With r2SCAN meta-GGA, we obtain for ThIr3 in R-3m a magnetic moment of 0.00 μB per formula unit.